Computed values

Boltzmann equation in r2SCAN predicts that Sc2ZnO4 spinel has a r2SCAN BTE coherent share of κ_lat at 300 K of 3.56 %, a r2SCAN Boltzmann-transport lattice thermal conductivity anisotropy (highest/lowest direction) at 300 K of 1.00, a lattice thermal conductivity along the least conductive direction at 300 K (BTE, r2SCAN) of 15.26 W/m-K, an average relative linewidth ⟨Γ/ω⟩ at 300 K from the r2SCAN phonon Boltzmann equation of 1.76 %, a r2SCAN BTE lattice thermal conductivity at 300 K, averaged over x, y and z of 15.26 W/m-K and a mean phonon thermal conductivity κph at 300 K and 20 nm grain size calculated with the r2SCAN functional of 4.64 W/m-K.
Boltzmann equation in r2SCAN+rVV10 predicts that Ga2CdGeAs4 (space group I-4, tetragonal) has a r2SCAN BTE coherent share of κ_lat at 300 K of 0.95 % and an average relative linewidth ⟨Γ/ω⟩ at 300 K from the r2SCAN phonon Boltzmann equation of 0.84 %.